Simulation summary

Formula & Space group & Method & Field gradient Vzz (Rb) [×10²¹ V/m²] & Field gradient's asymmetry (Rb) & Quadrupole coupling size (Rb) [MHz] & Highest NQR line (Rb) [MHz] & Field gradient's asymmetry (Pb) \\
\hline
H₆IrPbRb & P3m1, no. 156 & r2SCAN meta-GGA & 0.54 & 0.00 & 1.74 & 0.870 & 0.00 \\